Calculated properties

According to vdW-DF-cx, Ca5Ir3S6O6 (P-62m) (remark: doubtful: it includes the strain energy of another functional's geometry) has a mixing energy relative to Ca$_5$Ir$_3$O$_{12}$ and Ca$_5$Ir$_3$S$_{12}$ in the P$\bar{6}$2m structure of 311.3 meV atom⁻¹.